First-principles data

Au2AgPd2Zn2 (C2/m); PET-OMat-S (machine-learned potential); bulk elastic modulus: 118 GPa
monoclinic Ba2InBiO (No. 11); r2SCAN+rVV10; bulk elastic modulus: 34 GPa
Cs2NaCrH6 (P-3m1); DFT-r2SCAN; bulk elastic modulus: 12 GPa
monoclinic Y6Si2PSe3 (No. 12); DFT-r2SCAN; bulk elastic modulus: 76 GPa